HSE06+SOC run on orthorhombic Ag2BaSiSe4 (No. 23) finished: intrinsic carrier density at 600 K = 7.9e+13 cm⁻³, intrinsic carrier density at 900 K = 8.6e+15 cm⁻³
r²SCAN+rVV10 run on TaTe2(20-1)/Ru2B3(10-11) finished: separation work = 1.20 J/m^2, shortest interatomic distance across the interface = 2.28 Å, Φ(TaTe2) − Φ(Ru2B3) = -0.42 eV